First-principles data

crystal, symmetry, functional, result
CaPt2In3, "Pn-3m, cubic", r²SCAN, 3d-projected local density of states at the Fermi level per eV per calcium atom 0.32; 5d-projected local density of states at the Fermi level per eV per platinum atom 0.21; 5s-projected local density of states at the Fermi level per eV per indium atom 0.10; 5p-projected local density of states at the Fermi level per eV per indium atom 0.67
ordered HfGa1.5Al0.5, "Cmmm, orthorhombic", r²SCAN, 5d-projected local density of states at the Fermi level per eV per hafnium atom 0.51; 4s-projected local density of states at the Fermi level per eV per gallium atom 0.027; 4p-projected local density of states at the Fermi level per eV per gallium atom 0.13; 3p-projected local density of states at the Fermi level per eV per aluminum atom 0.15
Zr2V3Co, "R-3m, rhombohedral", r²SCAN, 4d-projected local density of states at the Fermi level per eV per zirconium atom 0.39; 3d-projected local density of states at the Fermi level per eV per vanadium atom 0.65; 3d-projected local density of states at the Fermi level per eV per cobalt atom 0.42
Ti2FeAs, "P21/m, monoclinic", r²SCAN, 3d-projected local density of states at the Fermi level per eV per titanium atom 0.79; 3d-projected local density of states at the Fermi level per eV per iron atom 0.43; 4s-projected local density of states at the Fermi level per eV per arsenic atom 0.014; 4p-projected local density of states at the Fermi level per eV per arsenic atom 0.14
La3Ni2Zn9, "Immm, orthorhombic", r²SCAN, 5d-projected local density of states at the Fermi level per eV per lanthanum atom 1.16; 4f-projected local density of states at the Fermi level per eV per lanthanum atom 0.11; 3d-projected local density of states at the Fermi level per eV per nickel atom 0.44; 3d-projected local density of states at the Fermi level per eV per zinc atom 0.011
Sr2Ag4Ga3Al, "P-4m2, tetragonal", r²SCAN, 4d-projected local density of states at the Fermi level per eV per strontium atom 0.53; 4d-projected local density of states at the Fermi level per eV per silver atom 0.070; 4s-projected local density of states at the Fermi level per eV per gallium atom 0.043; 4p-projected local density of states at the Fermi level per eV per gallium atom 0.67; 3p-projected local density of states at the Fermi level per eV per aluminum atom 0.48
ThTe2Cl2, C2/m, r2SCAN+rVV10, 6d-projected local density of states at the Fermi level per eV per thorium atom 0.092; 5f-projected local density of states at the Fermi level per eV per thorium atom 0.091; 5s-projected local density of states at the Fermi level per eV per tellurium atom 0.022; 5p-projected local density of states at the Fermi level per eV per tellurium atom 0.36; 3p-projected local density of states at the Fermi level per eV per chlorine atom 0.005
Sr2NiPtAl4, "Amm2, orthorhombic", r²SCAN, 4d-projected local density of states at the Fermi level per eV per strontium atom 0.51; 3d-projected local density of states at the Fermi level per eV per nickel atom 0.35; 5d-projected local density of states at the Fermi level per eV per platinum atom 0.18; 3p-projected local density of states at the Fermi level per eV per aluminum atom 0.43
UScPt6, "P4/mmm, tetragonal", r²SCAN, 6d-projected local density of states at the Fermi level per eV per uranium atom 0.096; 5f-projected local density of states at the Fermi level per eV per uranium atom 1.24; 3d-projected local density of states at the Fermi level per eV per scandium atom 0.071; 5d-projected local density of states at the Fermi level per eV per platinum atom 0.29
Ti8GeSb2, "C2/m, monoclinic", r²SCAN, 3d-projected local density of states at the Fermi level per eV per titanium atom 0.78; 4s-projected local density of states at the Fermi level per eV per germanium atom 0.008; 4p-projected local density of states at the Fermi level per eV per germanium atom 0.070; 5s-projected local density of states at the Fermi level per eV per antimony atom 0.009; 5p-projected local density of states at the Fermi level per eV per antimony atom 0.072
VNi9Zn2, "P4/mmm, tetragonal", r²SCAN, 3d-projected local density of states at the Fermi level per eV per vanadium atom 0.56; 3d-projected local density of states at the Fermi level per eV per nickel atom 0.57; 3d-projected local density of states at the Fermi level per eV per zinc atom 0.015
BaNi2Ga2, P21/c, r²SCAN, 5d-projected local density of states at the Fermi level per eV per barium atom 0.48; 3d-projected local density of states at the Fermi level per eV per nickel atom 0.42; 4s-projected local density of states at the Fermi level per eV per gallium atom 0.046; 4p-projected local density of states at the Fermi level per eV per gallium atom 0.45
V6FePd, Pm-3, r²SCAN, 3d-projected local density of states at the Fermi level per eV per vanadium atom 0.73; 3d-projected local density of states at the Fermi level per eV per iron atom 0.44; 4d-projected local density of states at the Fermi level per eV per palladium atom 0.24
VRu3Si, "Cmcm, orthorhombic", r²SCAN, 3d-projected local density of states at the Fermi level per eV per vanadium atom 0.38; 4d-projected local density of states at the Fermi level per eV per ruthenium atom 0.64; 3p-projected local density of states at the Fermi level per eV per silicon atom 0.071
Ir8PdZnB6, "Pmmm, orthorhombic", r²SCAN, 5d-projected local density of states at the Fermi level per eV per iridium atom 0.48; 4d-projected local density of states at the Fermi level per eV per palladium atom 1.00; 3d-projected local density of states at the Fermi level per eV per zinc atom 0.012; 2p-projected local density of states at the Fermi level per eV per boron atom 0.11
Hf2Co3Zn, "R-3m, rhombohedral", r²SCAN, 5d-projected local density of states at the Fermi level per eV per hafnium atom 0.86; 3d-projected local density of states at the Fermi level per eV per cobalt atom 0.82; 3d-projected local density of states at the Fermi level per eV per zinc atom 0.023